At the PBE level, CePdBi (F-43m) shows a cell volume of 324.0 Å³ and a number of formula units Z of 4.
According to r2SCAN+U, Co₂SbO₅ (P1) has a unit-cell volume (Z = 1) of 101.8 Å³.
According to PET-OMAD-S (machine-learned potential), Sc6WO12 (R-3) has a cell volume (hexagonal axes) of 638.2 Å³ and a number of formula units Z of 3.
At the PBEsol level, Hf₄AgZnAl₄Ga₂ (P-1) shows a unit cell volume (Z = 1) of 201.5 Å³.
According to MACE-MPA-0 (machine-learned potential), Ba2PbAs2 (Cmc21) has a cell volume of 702.6 Å³ and a number of formula units Z of 4.
At the GFN1-xTB (tight binding) level, Sn3Ge5 (Pmm2) shows a unit cell volume of 217.0 Å³, a number of formula units Z of 1 and a volume per atom of 27.12 Å³.
At the rigid-ion Morse (force field) level, TiSiO₄ (P2₁/c) shows a cell volume V (Z = 2) of 112.6 Å³.
At the MACE-MPA-0+D3(BJ) (machine-learned potential) level, yttrium tantalum oxide (YTaO₄) (P-4m2) shows a unit cell volume of 68.62 Å³, a number of atoms in the cell of 6 and a volume per atom of 11.44 Å³.
At the r2SCAN+rVV10 level, C₉H₉BrO (P2₁/c) shows a conventional cell volume of 790.4 Å³ and a number of formula units Z of 4.
At the SevenNet-l3i5 (machine-learned potential) level, Al2CO (R3m) shows a unit cell volume (hexagonal axes, Z = 3) of 140.9 Å³ and a volume per atom of 11.75 Å³.
According to HSE06, LaSc2NS2 (P-3m1) has a unit cell volume of 103.8 Å³, a number of formula units Z of 1 and a volume per atom of 17.29 Å³.
At the PBE+D4 level, B1 InP shows a unit cell volume of 164.8 Å³ and a number of atoms in the cell of 8.
According to optPBE-vdW, Zn₄STe₃ (R3m) has a unit cell volume (hexagonal axes) of 660.3 Å³ and a number of atoms in the cell of 24.
At the rev-vdW-DF2 level, the Nb-Pd compound Nb₉Pd (R-3m) shows a cell volume (hexagonal axes, 30 atoms) of 525.9 Å³.
At the r²SCAN level, the Ti-Cu-Sn compound Ti₂CuSn (P4/mmm) shows a cell volume V of 65.70 Å³, a number of formula units Z of 1 and a volume per atom of 16.42 Å³.
At the r²SCAN level, V₄Sb₂H (I4/mmm) shows a cell volume V (14 atoms) of 220.6 Å³.